According to r2SCAN meta-GGA, ZrV4Mn5 (P4/mmm) has a λ at the reflectance dip of 470 nm and a reflectance at the dip of 47 %. At the r2SCAN meta-GGA level, CaPd2As2 (P4/nmm) shows a λ at the reflectance dip of 440 nm and a reflectance at the dip of 27 %. At the r2SCAN meta-GGA level, LaPd2Si (Cmcm) shows a λ at the reflectance dip of 560 nm and a reflectance at the dip of 41 %. According to r2SCAN meta-GGA, SrCoSn3 (I4mm) has a λ at the reflectance dip of 470 nm and a reflectance at the dip of 47 %. According to r2SCAN meta-GGA, NiSc6Se5 (C2/m) has a λ at the reflectance dip of 550 nm and a reflectance at the dip of 26 %. According to r2SCAN meta-GGA, Mg2Sb (I4/mmm) has a λ at the reflectance dip of 500 nm and a reflectance at the dip of 46 %. At the r2SCAN meta-GGA level, Y3PdIn3Ge2 (P-62m) shows a λ at the reflectance dip of 560 nm and a reflectance at the dip of 47 %. At the r2SCAN meta-GGA level, YScRh (P-62m) shows a λ at the reflectance dip of 620 nm and a reflectance at the dip of 41 %. According to r2SCAN meta-GGA, Ca2NiSi (Amm2) has a λ at the reflectance dip of 440 nm and a reflectance at the dip of 34 %. At the r2SCAN meta-GGA level, LaRh2GaGe (I4mm) shows a λ at the reflectance dip of 560 nm and a reflectance at the dip of 43 %. According to r2SCAN meta-GGA, CoPtSi4 (P4/mmm) has a λ at the reflectance dip of 560 nm and a reflectance at the dip of 32 %. According to r2SCAN meta-GGA, CeIr2B2 (Fddd) has a λ at the reflectance dip of 580 nm and a reflectance at the dip of 37 %.